{"formula": "ZnSnP2(110)/GaAs(110)", "xc": "r2SCAN+rVV10", "work of separation [J/m²]": 1.81, "shortest distance across [Å]": 2.34, "interface dipole [eV]": 0.07}